DFT results

Within DFT (r2SCAN), Sr₄PdCu₃ (Pmm2, orthorhombic) is found to have an unscreened Drude ħω_p of 3.62 eV, a minimum Drude plasma frequency over polarization directions of 2.52 eV, a lowest bulk plasmon energy of 6.43 eV, a localized surface plasmon resonance quality factor −ε_1/ε_2 at 633 nm of 0.59, a solar-weighted absorptance of an optically thick sample of 42 % and a luminous transmittance of a 10 nm thick film of 44 %.
BaNiPdSb2 (I-4m2) was studied in hybrid DFT (HSE06), where its computed bandgap equals 0.0 eV.